Simulation summary

KTeOF5 [P1] by r2SCAN+rVV10 → total spin moment 0.00 μB per formula unit
CrAlMgO4 spinel [#74] by r2SCAN+U → total spin moment 0.00 μB/formula unit
OsPS [P21/c] by GGA-PBE → total magnetic moment 0.00 μB per formula unit
Hf-Ti-Mn compound HfTi6Mn2 [#12] by r2SCAN meta-GGA → total magnetic moment 0.00 μB/formula unit